Formula & Space group & Case & Theory & Result \\
\hline
cubic gallium tantalum fluoride (GaTaF6) & Fm-3m & p-type transport & r2SCAN + spin-orbit coupling & highest power factor normalised by the relaxation time at 300 K 15 ×10¹⁰ W/(m K² s); highest power factor normalised by the relaxation time at 600 K 31 ×10¹⁰ W/(m K² s); highest power factor normalised by the relaxation time at 900 K 35 ×10¹⁰ W/(m K² s) \\
orthorhombic lead indium sulfide (PbIn4S7) & Pmn2_1 & - & r2SCAN+rVV10 & mean net atomic charge of Pb from Bader analysis 1.11 e; mean net atomic charge of In from Bader analysis 1.33 e; mean net atomic charge of S from Bader analysis -0.92 e \\
MgNi2Si2 & Cmcm & (001) surface & RPBE & DFT-RPBE adsorption energy E_ads of C 2.891 eV; *CH3 adsorption energy ΔE from RPBE 0.53 eV; C adsorption energy minus CH3 adsorption energy (RPBE) 2.36 eV \\
rhombohedral barium gallium nitride (Ba6GaN) & R-3 & - & r²SCAN & 2p-projected electron count per N site in the occupied bands 4.8; N 2p-band center vs. EF (occupied states) -2.06 eV \\